First-principles data

crystal	space group	case	theory	result
Ni2PtF8	C2/m	-	r²SCAN+U	θCW -53 K
Sc2ZnSb	Amm2	-	r²SCAN	real permittivity ε′ at 633 nm 6.4; ε2 at 633 nm 12
BaRhAsO6	P312	on the lattice of BaRhSbO6	r²SCAN	min. optical phonon freq. at Γ (imag. as negative) 77.08 cm^-1
TaMoO4	P-421m	-	r²SCAN+U	energy of the lowest non-altermagnetic order relative to the lowest altermagnetic order -3.3 meV per magnetic atom